Calculated properties

HgZnTeS (R3m), (11-20) surface by DFT (r2SCAN) → surface energy 0.3 J/m2
hexagonal Sc4SbS3 (P63/mmc), (10-12) facet by DFT (r2SCAN) → surface energy 0.9 J/m2